{"formula": "Se4V5", "sg": "C2/m", "case": "neutral vanadium vacancy, V-rich chemical potentials, position 4i, (x, y, z) = (0.41, 0, 0.07)", "xc": "r²SCAN", "formation energy E_f [eV]": 0.51}
{"formula": "C8H10Br2N6O2Zn", "sg": "P-1", "xc": "r2SCAN+rVV10", "⟨V_Bader⟩(Zn) [Å³]": 12.0, "⟨V_Bader⟩(C) [Å³]": 7.8, "⟨V_Bader⟩(O) [Å³]": 16.9, "⟨V_Bader⟩(N) [Å³]": 14.4, "⟨V_Bader⟩(H) [Å³]": 4.2, "⟨V_Bader⟩(Br) [Å³]": 39.6}
{"formula": "O8P2W", "sg": "P21/c", "xc": "r²SCAN", "shortest P–O distance [Å]": 1.45, "shortest W–O distance [Å]": 1.67}
{"formula": "RbSeTeU", "sg": "R3m", "xc": "HSE", "theoretical band gap [eV]": 1.08}
{"formula": "CuGe5O14Pb3", "sg": "C2/c", "xc": "r²SCAN", "formation energy from the elements [eV/atom]": -1.61}
{"formula": "K3NaCe2O6", "sg": "C2/m", "xc": "r²SCAN", "m_h at 8° to the (100) plane normal [m_0]": 5.2, "hole effective mass along the b axis [m_0]": 5.4, "hole effective mass m_h* at 8° from [001] [m_0]": 19}
{"formula": "MnRuPdGa", "sg": "F-43m", "xc": "r²SCAN", "orbital-resolved DOS at E_F for Mn 3d (eV⁻¹ per Mn atom)": 0.34, "orbital-resolved DOS at E_F for Ru 4d (eV⁻¹ per Ru atom)": 1.22, "orbital-resolved DOS at E_F for Pd 4d (eV⁻¹ per Pd atom)": 0.33, "orbital-resolved DOS at E_F for Ga 4s (eV⁻¹ per Ga atom)": 0.027, "orbital-resolved DOS at E_F for Ga 4p (eV⁻¹ per Ga atom)": 0.14}
{"formula": "Zr11VO24", "sg": "Pmm2", "xc": "r2SCAN+U and HSE06", "largest squared electromechanical coupling factor for thickness-shear vibration [%]": 22.4, "maximum effective transverse piezoelectric stress constant of a clamped thin film [C m⁻²]": 3.67, "max. energy harvesting FoM [GPa]": 19.3}